DFT results

Ge(TeO$_{3}$)$_{2}$ (P2$_{1}$/c) | r2SCAN meta-GGA | vibrational entropy (50 K): 17.1 J/(mol K) | vibrational entropy (100 K): 52.2 J/(mol K) | vibrational entropy (200 K): 120.6 J/(mol K) | vibrational entropy (298 K): 179.1 J/(mol K) | vibrational entropy (600 K): 310.5 J/(mol K) | vibrational entropy (1000 K): 418.5 J/(mol K)
WVSe$_{3}$Te (P3m1), cell parameters taken from WMoSe$_{3}$Te | PBEsol+DMFT | electronic heat capacity coefficient γ: 20.508 mJ/(mol K²)
BeSc$_{2}$Te$_{4}$ (Pnma) | r2SCAN+rVV10, harmonic | ratio of the lowest phonon gap's upper edge to its lower (1 if there is no gap) by r2SCAN: 1.14 | zero-point energy by r2SCAN: 31.1 meV per atom | vibrational entropy at 298 K by r2SCAN: 256.2 J/(mol K)
W2Rh3Ir3 (Pm) | r2SCAN meta-GGA | energy above hull: 1 meV/atom | cohesive energy: 7.04 eV/atom | states at Fermi level: 0.64 per eV per atom | unenhanced Sommerfeld coefficient: 12.08 mJ/(mol K²) | density: 18.26 g/cm³ | formation energy with spin-orbit coupling: -0.330 eV/atom
Ru2Co2Ag (I4mm) | PBEsol+DMFT | electronic heat capacity coefficient γ: 26.190 mJ/(mol K²)
LiCuO$_{2}$ (P2$_{1}$/c) | r2SCAN+U+rVV10, harmonic, at constant volume | harmonic heat capacity at 298 K by r2SCAN+U: 74.8 J/(mol K)
Nb$_{6}$PdGa (Pm$\bar{3}$) | r2SCAN meta-GGA | energy above hull: 43 meV/atom | cohesive energy: 5.89 eV/atom | states at Fermi level: 1.20 per eV per atom | unenhanced Sommerfeld coefficient: 22.64 mJ/(mol K²) | density: 8.82 g/cm³
amorphous C52H48 at 1.693 g/cm³ | r2SCAN+rVV10 (remark: a learned potential made the glass) | vibrational entropy at 300 K: 0.649 k_B per atom | zero-point energy: 236 meV/atom